Calculated properties

| formula | symmetry | method | result |
|---|---|---|---|
| Zn5Pd4Mg | P4/mmm, no. 123 | r2SCAN meta-GGA | cell volume V 144.9 Å³; number of formula units Z 1 |
| Janus PtSSe | - | PBE+D3(BJ) | cell volume V 55.13 Å³; number of atoms in the cell 3 |
| RuSb2Te | P21/c, no. 14 | r2SCAN meta-GGA | cell volume V (Z = 8) 814.7 Å³ |
| Cd3SrLi9 | C2/m, no. 12 | r2SCAN meta-GGA | cell volume V (26 atoms) 575.1 Å³ |
| Ni3Na2As3 | P-6m2, no. 187 | r²SCAN+rVV10 | cell volume V (Z = 2) 288.2 Å³ |
| Bi2NiO6 | Pbcn | r²SCAN+U | cell volume V 441.7 Å³; number of atoms in the cell 36 |
| InAlNi | F-43m, no. 216 | DFT-LDA | cell volume V (12 atoms) 197.6 Å³ |
| CdMg2Se3 | Cc, no. 9 | DFT (PBEsol) | cell volume V 643.2 Å³; number of formula units Z 4 |
| SnBiO2Br | Fmm2, no. 42 | MACE-MPA-0 (machine-learned potential) | cell volume V 1239 Å³; number of atoms in the cell 60; volume per atom 20.66 Å³ |
| HgMg7O8 | Cmmm, no. 65 | PET-OMAD-S (machine-learned potential) | cell volume V 323.9 Å³; number of formula units Z 2 |
| Bi2GaZr3Hf3 | P-62m, no. 189 | HSE12s | cell volume V (Z = 1) 200.8 Å³ |
| Os2PO5 | I41/amd, no. 141 | rSCAN | cell volume V (32 atoms) 374.1 Å³ |
| AgGe2As3 | Cc | r2SCAN meta-GGA | cell volume V (Z = 4) 573.6 Å³ |
| orthorhombic GeS | - | r²SCAN+rVV10 | cell volume V 168.6 Å³; number of formula units Z 4 |
| Sn4CuPd3Sr2 | P-4m2, no. 115 | r2SCAN meta-GGA | cell volume V 230.2 Å³; number of atoms in the cell 10 |
| TaZrBa2O6 | Fm-3m, no. 225 | r2SCAN meta-GGA | cell volume V (40 atoms) 571.3 Å³ |